DFT results

In4Sn3 (R-3m, rhombohedral) | DFT-r2SCAN | unit cell volume (hexagonal axes) 567.4 Å³ | number of formula units Z 3
InO4RhSr (P2/c, monoclinic) | DFT-r2SCAN | unit cell volume 204.7 Å³ | number of formula units Z 2 | volume per atom 14.62 Å³
tetragonal perovskite barium titanium oxide | SevenNet-0+D3(BJ) (machine-learned potential) | unit cell volume (Z = 1) 65.56 Å³
AlAsIn2P2 (P3m1, trigonal) | PET-OMat-S (machine-learned potential) | unit cell volume 152.5 Å³ | number of formula units Z 1
CdMgSe5Sn3 (Cm, monoclinic) | DFT (LDA) | unit cell volume (20 atoms) 481.2 Å³
lead disulfide (P63mc, hexagonal) | HSE06+D3(BJ) | unit cell volume (6 atoms) 136.3 Å³
ScAlIn (F-43m) | DFT-HSE06 | unit cell volume (Z = 4) 274.5 Å³
B4Co6FeMn (Amm2, orthorhombic) | DFT-r2SCAN | unit cell volume 211.4 Å³ | number of formula units Z 2